Simulation summary

* FeB3F12 (space group P63/m): r2SCAN+U+rVV10 nearest neighbours (B–F) 1.32 Å, nearest neighbours (Fe–F) 1.99 Å
* ScAgSrS3 (space group P21/m): HSE06 with spin–orbit coupling undoped conductivity over relaxation time (900 K) 0.00027 ×10¹⁸ per Ω m s
* Sc6SnBi2Te3 (space group C2/m): r2SCAN+rVV10 electrons per atom (filled shells, Te 5p) 4.7, band centre from the Fermi level (filled shells, Te 5p) -4.35 eV
* Al4Co2Rh (space group R-3m), neutral Al self-interstitial, 28 atoms per supercell, pure elements as reference: optB88-vdW (remark: doubtful: it includes the strain energy of another functional's geometry) formation energy -0.23 eV